Calculated properties

formula & symmetry & method & remark & result \\
\hline
Mn5Cd2Si & No. 139 & DFT-r2SCAN & - & volume of the conventional unit cell 249.0 Å³; number of atoms in the cell 16 \\
Ca4MnO5 & C2/m & r2SCAN+U & - & unit-cell volume 263.8 Å³; number of formula units Z 2; volume per atom 13.19 Å³ \\
NbSi5C5Sn & No. 6 & SevenNet-l3i5 (machine-learned potential) & - & cell volume (12 atoms) 160.4 Å³ \\
lead iodide & No. 62 & r2SCAN+rVV10 & - & volume of the unit cell 458.5 Å³; number of atoms in the cell 12 \\
Cs2CrBr6 & Fm-3m & r2SCAN+U+rVV10 & - & conventional cell volume (Z = 4) 1174 Å³; volume per atom 32.61 Å³ \\
Na3LaY2Se6 & No. 12 & r2SCAN+rVV10 & - & unit-cell volume (Z = 2) 627.1 Å³; volume per atom 26.13 Å³ \\
ordered Mg0.2Zn0.8Se0.6Te0.4 & No. 8 & DFT-PBEsol & - & volume of the conventional unit cell 506.1 Å³; number of atoms in the cell 20 \\
Ga3AlBSb5 & No. 160 & N12 & - & cell volume V (hexagonal axes, 30 atoms) 791.4 Å³ \\
RuFeSi4 & No. 166 & DFT-PBEsol & - & cell volume V (hexagonal axes, 18 atoms) 245.9 Å³; volume per atom 13.66 Å³ \\
ZrOTe & No. 186 & DFT (LDA) & - & volume of the conventional unit cell 112.4 Å³; number of atoms in the cell 6; volume per atom 18.74 Å³ \\
SrZnGa2Ge & No. 44 & DFT-r2SCAN & - & unit cell volume (10 atoms) 206.6 Å³ \\
Li4Cu & No. 139 & DFT-HSE06 & - & conventional cell volume (10 atoms) 170.9 Å³ \\
Sc2H2FBr3 & No. 156 & HSE06+D3 & - & unit cell volume (8 atoms) 138.5 Å³ \\
LiScFe2O4 & No. 123 & SevenNet-l3i5 (machine-learned potential) & - & volume of the conventional unit cell 90.91 Å³; number of formula units Z 1 \\
KLaTi2O6 & P4/mmm & PET-OMAD-S (machine-learned potential) & - & volume of the conventional unit cell 118.8 Å³; number of atoms in the cell 10 \\
cubic antiperovskite Ba3SbN & No. 221 & r2SCAN+rVV10 & - & volume of the conventional unit cell 164.5 Å³; number of formula units Z 1 \\
MnZn4 & No. 229 & DFT-PBEsol & not the ground state & volume of the unit cell 179.1 Å³; number of formula units Z 2 \\
TlMnAuCl6 & C2 & r2SCAN+U+rVV10 & - & volume of the conventional unit cell (18 atoms) 511.0 Å³; volume per atom 28.39 Å³ \\
Sr2IrPd3Ga4 & No. 115 & DFT-r2SCAN & - & volume of the unit cell (10 atoms) 195.9 Å³ \\
Mo2S3Te & No. 11 & PBE+D3(BJ) & - & unit cell volume 229.2 Å³; number of formula units Z 2; volume per atom 19.10 Å³ \\
Pd2Co3Ni2 & No. 160 & DFT-r2SCAN & - & conventional cell volume (hexagonal axes, 21 atoms) 253.8 Å³ \\
Mg4ZnCd3Hg4 & No. 215 & r2SCAN+SOC & - & volume of the unit cell 278.4 Å³; number of formula units Z 1; volume per atom 23.20 Å³ \\
Ho2NBr3 & C2/m & optB86b-vdW & - & unit-cell volume 599.0 Å³; number of atoms in the cell 24 \\
LiCaP & No. 189 & optB88-vdW & - & cell volume V (9 atoms) 175.1 Å³; volume per atom 19.46 Å³ \\
V2W2BC3 & Cm & PET-OMAD-S (machine-learned potential) & - & unit-cell volume (16 atoms) 149.1 Å³ \\
NaMnB2O5 & No. 2 & r2SCAN+U & - & unit-cell volume (18 atoms) 188.3 Å³ \\
Ga3F8 & C2/c & DFT-r2SCAN & - & cell volume (88 atoms) 1057 Å³ \\
BaLa2In2Se7 & No. 55 & MS2 & - & unit-cell volume 662.2 Å³; number of atoms in the cell 24 \\
PtCoNi6 & No. 123 & DFT-PBEsol & - & unit cell volume 88.30 Å³; number of formula units Z 1 \\
KRbReBr6 & F-43m & PET-OMat-S (machine-learned potential) & not the ground state & cell volume (36 atoms) 1242 Å³ \\
LiIn2NpBr6 & P21/c & r2SCAN+U & - & unit cell volume 649.4 Å³; number of atoms in the cell 20 \\
zinc-blende strontium oxide & - & WC & - & unit-cell volume (8 atoms) 169.8 Å³; volume per atom 21.23 Å³ \\